DFT results

When ordered NaIn<sub>0.5</sub>Ga<sub>0.5</sub>H<sub>2</sub> (Amm2, No. 38) (+2.4% [001] uniaxial strain, lateral dimensions fixed) is calculated with PET-OMat-S (machine-learned potential), the lowest ω<sub>opt</sub>(Γ) (< 0 if imaginary) is 46.21 cm-1.
We ran r²SCAN on pyrochlore Pd<sub>2</sub>Gd<sub>2</sub>O<sub>7</sub> and found that its per-atom electron population of the occupied Gd(5d) states is 1.1, its occupied Gd 5d band center relative to the valence band maximum is -3.16 eV, its per-atom electron population of the occupied Gd(4f) states is 7.1, its occupied Gd 4f band center relative to the valence band maximum is -2.52 eV, its per-atom electron population of the occupied Pd(4d) states is 7.9 and its occupied Pd 4d band center relative to the valence band maximum is -3.53 eV.